Simulation summary

InGe6Se8 (#148) | r2SCAN+rVV10 | CIE L* 68 | color coordinate a* -1 | yellowness (b*) 0.00 | chroma in the CIE L*a*b* colour space 1
La2Ni3AuSb4 (#115) | r²SCAN | CIE L* 76 | color coordinate a* 1 | yellowness (b*) 5 | chroma in the CIE L*a*b* colour space 5
Ag2Au6Sb (#65) | r²SCAN | CIE L* 90 | color coordinate a* -2 | yellowness (b*) 13 | chroma in the CIE L*a*b* colour space 13
La2Au4Al3Ge (#115) | r²SCAN | CIE L* 80 | color coordinate a* -3 | yellowness (b*) 6 | chroma in the CIE L*a*b* colour space 6